Computed values

Calculations on Ta4Nb2W5 in P-1 with DFT-r2SCAN yield a unscreened plasma energy of free electrons of 6.53 eV, a least unscreened plasma energy over polarisations of 6.16 eV, a lowest plasmon of 23.75 eV, a plasmonic quality −ε1/ε2 at 633 nm of 0.13, a sunlight absorbed by an opaque piece of 34 % and a daylight through a 10 nm film of 21 %.